First-principles data

ordered AlSb0.5As0.5 (P-421m), (2,2) superlattice
functional: r2SCAN+D4
formation enthalpy: -0.32 eV per atom